DFT results

Calculations on LaPd9Zn3 in C2/m with r²SCAN yield a conventional cell volume of 416.0 Å³, a number of formula units Z of 2 and a volume per atom of 16.00 Å³.
Calculations on BiSnTe in P-3m1 with r2SCAN+rVV10 yield a conventional cell volume of 205.3 Å³ and a number of atoms in the cell of 6.